First-principles data

Formula & Symmetry & Theory & Absorption cross section per unit volume of a small sphere in water from 400 to 700 nm [μm²/μm³] & Absorption cross section per unit volume of a small sphere in water from 700 to 1350 nm [μm²/μm³] \\
\hline
BaPdZrSe$_{3}$ & P2$_{1}$/m & r²SCAN+rVV10 & 7.8 & 1.5 \\
Yb$_{2}$Pt$_{2}$Pb & P4/mbm & DFT (r2SCAN) & 17 & 5.2 \\
CaMgRh & P-62m & DFT (r2SCAN) & 21 & 4.6 \\
CaMnCoGe2 & I-4m2 & DFT (r2SCAN) & 14 & 5.2 \\
Ni$_{3}$IrGe$_{2}$ & Pmc2$_{1}$ & DFT (r2SCAN) & 15 & 4.5 \\
CaGaGe & Pnma & DFT (r2SCAN) & 11 & 5.0 \\
TiRhZn$_{6}$ & P-6m2 & DFT (r2SCAN) & 9.8 & 4.8 \\
Ni$_{3}$Si & P6$_{3}$/mmc & DFT (r2SCAN) & 20 & 3.9 \\
MgZrNiZn & F-43m & DFT (r2SCAN) & 14 & 6.2 \\
Ta$_{3}$Nb$_{2}$Mo & P2$_{1}$/m & DFT (r2SCAN) & 13 & 4.5 \\
SrMg$_{2}$Zn$_{2}$Ge$_{2}$ & R-3m & DFT (r2SCAN) & 8.4 & 3.7 \\
Sc$_{3}$MgAu$_{4}$ & R-3m & DFT (r2SCAN) & 29 & 5.2 \\
C15 ScIr$_{2}$ & - & DFT (r2SCAN) & 8.0 & 2.9 \\
SrLa2SnC & P4/mmm & DFT (r2SCAN) & 14 & 6.0 \\
ScTaRuRh & F-43m & DFT (r2SCAN) & 12 & 6.4 \\
VW2 & I4/mmm & DFT (r2SCAN) & 11 & 4.3 \\
Co$_{4}$Al$_{11}$ & P-1 & DFT (r2SCAN) & 9.3 & 4.7 \\
Cu$_{2}$O$_{2}$F & I4/mmm & DFT (r2SCAN) & 42 & 7.7 \\
Ca$_{2}$Ir & C2/m & DFT (r2SCAN) & 20 & 6.8 \\
Sr$_{3}$Pd$_{4}$Zn$_{2}$ & C2/m & DFT (r2SCAN) & 28 & 8.1 \\
SrLa$_{2}$Mn$_{2}$O$_{7}$ & I4/mmm & r²SCAN+U & 11 & 15 \\
NiZn$_{5}$ & P-62m & DFT (r2SCAN) & 11 & 4.9 \\
BaLa$_{3}$Al$_{2}$ & Pmc2$_{1}$ & DFT (r2SCAN) & 18 & 4.6 \\
CaSc5Ag6 & Immm & DFT (r2SCAN) & 31 & 9.9 \\